- CrHfTaO6 [P42nm]: r2SCAN+U C$_V$,m at 50 K 22.5 J/(mol K), C$_V$,m at 100 K 62.1 J/(mol K), C$_V$,m at 200 K 129.6 J/(mol K), C$_V$,m at 298 K 167.4 J/(mol K), C$_V$,m at 600 K 206.1 J/(mol K), C$_V$,m at 1000 K 217.8 J/(mol K)